Simulation summary

Q: What does DFT (r2SCAN) give for Ni9CuGe2 (space group P4/mmm)?
A: The imaginary part of the interband dielectric function at 0.5 eV is 69, the imaginary part of the interband dielectric function at 0.75 eV is 87, the imaginary part of the interband dielectric function at 1 eV is 74, the imaginary part of the interband dielectric function at 1.25 eV is 52, the imaginary part of the interband dielectric function at 1.5 eV is 33 and the imaginary part of the interband dielectric function at 2 eV is 23.

Q: What does DFT (r2SCAN) give for SrMg₂Zn₄ (space group I4/mmm, no. 139)?
A: The imaginary part of the interband dielectric function at 3 eV is 9.4 and the imaginary part of the interband dielectric function at 5 eV is 1.9.

Q: What does DFT (r2SCAN) give for Zr₆B₂CS₃ (space group C2/m, no. 12)?
A: The imaginary part of the interband dielectric function at 0.5 eV is 36, the imaginary part of the interband dielectric function at 0.75 eV is 11, the imaginary part of the interband dielectric function at 1 eV is 5.9, the imaginary part of the interband dielectric function at 1.25 eV is 4.2, the imaginary part of the interband dielectric function at 1.5 eV is 4.0 and the imaginary part of the interband dielectric function at 2 eV is 8.6.

Q: What does DFT (r2SCAN) give for La₂NiPt₄Ga₃ (space group P4̄m2, no. 115)?
A: The imaginary part of the interband dielectric function at 3 eV is 9.1 and the imaginary part of the interband dielectric function at 5 eV is 8.3.

Task: estimate the DFT (r2SCAN) result for Mg₄NiIrIn₂ (space group P6̄m2, no. 187).
Answer: imaginary part of the interband dielectric function at 0.5 eV 45, imaginary part of the interband dielectric function at 0.75 eV 31, imaginary part of the interband dielectric function at 1 eV 18, imaginary part of the interband dielectric function at 1.25 eV 13, imaginary part of the interband dielectric function at 1.5 eV 19 and imaginary part of the interband dielectric function at 2 eV 16

Q: What does DFT (r2SCAN) give for MoAl5 (space group P321)?
A: The imaginary part of the interband dielectric function at 0.5 eV is 26, the imaginary part of the interband dielectric function at 0.75 eV is 16, the imaginary part of the interband dielectric function at 1 eV is 19, the imaginary part of the interband dielectric function at 1.25 eV is 26, the imaginary part of the interband dielectric function at 1.5 eV is 33 and the imaginary part of the interband dielectric function at 2 eV is 28.

Q: What does DFT (r2SCAN) give for WRhPt₃ (space group C2/c, no. 15)?
A: The imaginary part of the interband dielectric function at 0.5 eV is 120, the imaginary part of the interband dielectric function at 0.75 eV is 76, the imaginary part of the interband dielectric function at 1 eV is 60, the imaginary part of the interband dielectric function at 1.25 eV is 47, the imaginary part of the interband dielectric function at 1.5 eV is 41 and the imaginary part of the interband dielectric function at 2 eV is 48.

Task: estimate the DFT (r2SCAN) result for MnNiPdAl (space group F-43m).
Answer: imaginary part of the interband dielectric function at 3 eV 8.1 and imaginary part of the interband dielectric function at 5 eV 6.3

Task: estimate the DFT (r2SCAN) result for La₂RhPdGe₄ (space group Amm2, no. 38).
Answer: imaginary part of the interband dielectric function at 0.5 eV 41, imaginary part of the interband dielectric function at 0.75 eV 32, imaginary part of the interband dielectric function at 1 eV 24, imaginary part of the interband dielectric function at 1.25 eV 17, imaginary part of the interband dielectric function at 1.5 eV 17 and imaginary part of the interband dielectric function at 2 eV 13

Q: What does DFT (r2SCAN) give for Ca₃Cu₂Si₄ (space group C2/m, no. 12)?
A: The imaginary part of the interband dielectric function at 0.5 eV is 13, the imaginary part of the interband dielectric function at 0.75 eV is 23, the imaginary part of the interband dielectric function at 1 eV is 15, the imaginary part of the interband dielectric function at 1.25 eV is 11, the imaginary part of the interband dielectric function at 1.5 eV is 9.7 and the imaginary part of the interband dielectric function at 2 eV is 12.

Q: What does r2SCAN+rVV10 give for GaBi (space group Cmcm, no. 63)?
A: The imaginary part of the interband dielectric function at 3 eV is 7.7 and the imaginary part of the interband dielectric function at 5 eV is 3.1.

Task: estimate the DFT (r2SCAN) result for Y₃Ni₂Zn (space group P4/mmm, no. 123).
Answer: imaginary part of the interband dielectric function at 0.5 eV 82, imaginary part of the interband dielectric function at 0.75 eV 37, imaginary part of the interband dielectric function at 1 eV 29, imaginary part of the interband dielectric function at 1.25 eV 18, imaginary part of the interband dielectric function at 1.5 eV 12 and imaginary part of the interband dielectric function at 2 eV 8.7

Q: What does DFT (r2SCAN) give for Y4NiPt3 (space group Pmm2)?
A: The imaginary part of the interband dielectric function at 0.5 eV is 31, the imaginary part of the interband dielectric function at 0.75 eV is 33, the imaginary part of the interband dielectric function at 1 eV is 23, the imaginary part of the interband dielectric function at 1.25 eV is 24, the imaginary part of the interband dielectric function at 1.5 eV is 22 and the imaginary part of the interband dielectric function at 2 eV is 13.

Task: estimate the DFT (r2SCAN) result for FeNiPt₂ (space group I4/mmm, no. 139).
Answer: imaginary part of the interband dielectric function at 0.5 eV 54, imaginary part of the interband dielectric function at 0.75 eV 33, imaginary part of the interband dielectric function at 1 eV 22, imaginary part of the interband dielectric function at 1.25 eV 28, imaginary part of the interband dielectric function at 1.5 eV 31 and imaginary part of the interband dielectric function at 2 eV 36

Task: estimate the DFT (r2SCAN) result for V₃Ru (space group Cmcm, no. 63).
Answer: imaginary part of the interband dielectric function at 3 eV 29 and imaginary part of the interband dielectric function at 5 eV 11

Q: What does DFT (r2SCAN) give for Ag2Mg2F7 (space group Fd-3m)?
A: The imaginary part of the interband dielectric function at 3 eV is 0.70 and the imaginary part of the interband dielectric function at 5 eV is 0.89.